First-principles data

C28H12F4N4O2S2 (P-1, triclinic) (pressurized to 3 GPa) was studied in r2SCAN+D4 (remark: doubtful), where its effective mass of electrons equals 1.31 mₑ.

chromium orthoniobate (I4_1md, tetragonal) (T = 600 K) was studied in r2SCAN+U, where its median phonon MFP for thermal transport equals 12 nm, its median vg of heat-carrying phonons equals 3.9 km s⁻¹ and its median heat-carrier lifetime equals 2.2 ps.

Within r2SCAN, Bi(SO4)F (C2/m) is found to have an upper limit of the phonon spectrum of 1291 cm^-1, a frequency of the uppermost LO branch as q → 0 of 1291 cm^-1, a first moment of the normalized phonon density of states of 422 cm^-1, an equivalent Debye temperature for the first phonon frequency moment of 810 K, a width of the largest phonon bandgap of 297 cm^-1 and a zero-point energy of 78.5 meV atom⁻¹.

Within r2SCAN, Ca2 Li3 Pa1 Se6 (C2/m, monoclinic) is found to have a shortest Li–Se bond length of 2.75 angstrom, a shortest Pa–Se bond length of 2.78 angstrom and a shortest Ca–Se bond length of 2.92 angstrom.

Within r2SCAN, Ca1 F6 Mg2 (C2/m, monoclinic) (T = 300 K) is found to have a frequency at which the normalised accumulated lattice thermal conductivity for 100 nm crystallites reaches 50% of 98 cm^-1 and a frequency at which the normalised accumulated lattice thermal conductivity for 100 nm crystallites reaches 90% of 331 cm^-1.

ScHf2NiCu2Al3 (Amm2) was studied in r2SCAN, where its plasma frequency equals 3.28 eV, its Fermi velocity vF (rms) equals 3.65 ×10⁵ m/s, its bulk resistivity × electron mean free path equals 17.5 ×10⁻¹⁶ Ω m², its min. plasma freq. equals 2.77 eV, its ωp,max equals 3.93 eV and its figure of merit ρλ along the optimal transport axis equals 12.3 ×10⁻¹⁶ Ω m².

Np2 P2 U3 (C2/m, monoclinic) was studied in r2SCAN, where its U 6d electron count per atom (filled states) equals 2.6, its mean energy of the filled uranium 6d states measured from the Fermi level equals -2.77 eV, its U 5f electron count per atom (filled states) equals 3.1, its mean energy of the filled uranium 5f states measured from the Fermi level equals -0.90 eV, its Np 6d electron count per atom (filled states) equals 2.5 and its Np 5f electron count per atom (filled states) equals 4.4.

Within r2SCAN, Cr2Ge (C2/m) is found to have a total magnetic moment per atom of 0.02 μB per atom.